| Formula | Space group | Case | Functional | Result |
|---|---|---|---|---|
| LaNiBi | F-43m | at 300 K | r2SCAN | 50% thermal conductivity accumulation frequency 65 1/cm; 90% thermal conductivity accumulation frequency 91 1/cm |
| calcite-type vanadium(III) borate | - | for T = 300 K | r2SCAN+U | 50% thermal conductivity accumulation frequency 152 1/cm; 90% thermal conductivity accumulation frequency 287 1/cm |
| melilite-type distrontium magnesium disilicate | - | for T = 600 K | r2SCAN | 50% thermal conductivity accumulation frequency 58 1/cm; 90% thermal conductivity accumulation frequency 490 1/cm |
| Au2BaGeS4 | No. 20 | for T = 600 K | r2SCAN | 50% thermal conductivity accumulation frequency 28 1/cm; 90% thermal conductivity accumulation frequency 71 1/cm |
| CaNi2O3(O2) | Pmmn | at 600 K | r2SCAN+U | 50% thermal conductivity accumulation frequency 76 1/cm; 90% thermal conductivity accumulation frequency 225 1/cm |
| CsCl-type RuTi | - | for T = 300 K | r2SCAN | 50% thermal conductivity accumulation frequency 158 1/cm; 90% thermal conductivity accumulation frequency 259 1/cm |
| Rb2ScSi4O10F | I4/m | at 300 K | r2SCAN | 90% thermal conductivity accumulation frequency 403 1/cm |
| KZn2BO3Cl2 | No. 155 | for T = 300 K | r2SCAN | 50% thermal conductivity accumulation frequency 51 1/cm |
| tristrontium tetraphosphate (Sr3P4O13) | No. 2 | for T = 300 K | r2SCAN | 50% thermal conductivity accumulation frequency 54 1/cm; 90% thermal conductivity accumulation frequency 239 1/cm |
| TbAsO4 | I41/amd | at 300 K | r2SCAN | 50% thermal conductivity accumulation frequency 65 1/cm; 90% thermal conductivity accumulation frequency 161 1/cm |
| MoTeSe | No. 160 | for T = 300 K | r2SCAN+rVV10 | 50% thermal conductivity accumulation frequency 58 1/cm; 90% thermal conductivity accumulation frequency 106 1/cm |
| Sc3AsTe3 | No. 11 | for T = 600 K | r2SCAN+rVV10 | 50% thermal conductivity accumulation frequency 45 1/cm; 90% thermal conductivity accumulation frequency 105 1/cm |
| KYSiS4 | P21 | at 600 K | r2SCAN | 50% thermal conductivity accumulation frequency 39 1/cm; 90% thermal conductivity accumulation frequency 184 1/cm |
| HfSeS | No. 156 | for T = 600 K | r2SCAN+rVV10 | 50% thermal conductivity accumulation frequency 42 1/cm; 90% thermal conductivity accumulation frequency 105 1/cm |
| CdI2-type VCl2 | P-3m1 | at 300 K | r2SCAN+U+rVV10 | 50% thermal conductivity accumulation frequency 78 1/cm; 90% thermal conductivity accumulation frequency 139 1/cm |
| AuPS2 | No. 6 | for T = 300 K | r2SCAN+rVV10 | 50% thermal conductivity accumulation frequency 77 1/cm; 90% thermal conductivity accumulation frequency 205 1/cm |